First-principles data

| compound | space group | theory | remark | result |
|---|---|---|---|---|
| CaZnO₂ | I4₁/amd | rigid-ion Morse (force field) | - | cell volume V (Z = 4) 185.2 Å³ |
| In2S3 | Fddd | PET-OMat-S (machine-learned potential) | - | unit cell volume 1906 Å³; number of atoms in the cell 80 |
| Y2SnSi | Amm2 | DFT-r2SCAN | - | volume of the conventional unit cell (8 atoms) 197.4 Å³ |
| Ag₂InSbSe₄ | Aem2 | DFT-r2SCAN | - | unit cell volume 911.6 Å³; number of formula units Z 4 |
| D03 Fe₃Ge | - | PET-OMat-S (machine-learned potential) | - | conventional cell volume (Z = 4) 185.1 Å³ |
| ZrZn₂₂ | Fd3̄m | DFT-r2SCAN | - | cell volume V (Z = 8) 2696 Å³ |
| Sr2CaI6 | C2/m | vdW-DF2 | - | unit cell volume 844.5 Å³; number of atoms in the cell 18 |
| MgP | Fm3̄m | DFT-r2SCAN | - | cell volume 150.3 Å³; number of formula units Z 4; volume per atom 18.79 Å³ |
| Ag₂CuHgAs₂S₆ | P1 | DFT (LDA) | - | cell volume (12 atoms) 229.6 Å³ |
| Ti4W3Al | Pmmm | DFT-r2SCAN | - | conventional cell volume 127.8 Å³; number of formula units Z 1 |
| Cu₂NiO₃ | Pmmn | MACE-MPA-0 (machine-learned potential) | not the ground state | cell volume V (Z = 2) 122.0 Å³ |
| ScTiCo₂ | Fm3̄m | SevenNet-0 (machine-learned potential) | - | volume of the conventional unit cell (Z = 4) 227.4 Å³ |
| LiNbOCl₄ | C2 | r2SCAN+D4 | - | unit-cell volume (14 atoms) 300.6 Å³ |
| Sr₂₃SiO₂₄ | Amm2 | DFT-r2SCAN | - | unit cell volume 1652 Å³; number of formula units Z 2; volume per atom 17.21 Å³ |
| InGaAl2N4 | P-42m | DFT-PBEsol | - | volume of the unit cell 94.61 Å³; number of formula units Z 1; volume per atom 11.83 Å³ |
| NaAu₂Zn₃ | P6/mmm | DFT-r2SCAN | - | unit cell volume (6 atoms) 108.5 Å³ |
| KIn₂CP | P4mm | DFT-PBEsol | - | unit cell volume (5 atoms) 124.8 Å³; volume per atom 24.95 Å³ |
| Mo₅W | P4/mmm | DFT-HSE06 | - | unit cell volume 92.87 Å³; number of atoms in the cell 6; volume per atom 15.48 Å³ |
| ZnGa₂GeO₆ | P6̄m2 | rev-vdW-DF2 | - | cell volume (10 atoms) 110.4 Å³ |
| BaSrC4N4S4 | C2 | PET-OMat-S (machine-learned potential) | - | conventional cell volume (28 atoms) 603.1 Å³ |
| CaScPt₂Zn | I4̄m2 | DFT-r2SCAN | - | unit-cell volume (Z = 2) 201.3 Å³; volume per atom 20.13 Å³ |
| NiCoF₆ | P3̄1c | r2SCAN+U | - | cell volume (Z = 2) 169.6 Å³ |
| Sn₃Ge₂Si | P3m1 | PET-OMAD-S (machine-learned potential) | - | cell volume 336.1 Å³; number of atoms in the cell 12 |
| CoFe | P2₁/m | MEAM (force field) | - | unit cell volume 45.78 Å³; number of formula units Z 2; volume per atom 11.45 Å³ |